DFT results

When Fe4NbTi5 (space group P4/mmm) is calculated with DFT (r2SCAN), the ΔE_hull is 22 meV per atom, the cohesive energy per atom is 5.01 eV atom⁻¹, the electronic density of states at the Fermi level N(E_F) is 0.35 per eV per atom, the bare electronic specific heat coefficient γ is 8.3 mJ/(mol K²) and the volumetric mass density is 6.75 g/cm³.
We ran DFT (r2SCAN) on Mg2CaP2 (space group P-3m1) and found that its C_v(50 K) is 15.5 J/(mol K), its C_v(100 K) is 56.0 J/(mol K), its C_v(200 K) is 97.5 J/(mol K), its C_v(298 K) is 111.0 J/(mol K), its C_v(600 K) is 121.0 J/(mol K) and its C_v(1000 K) is 123.5 J/(mol K).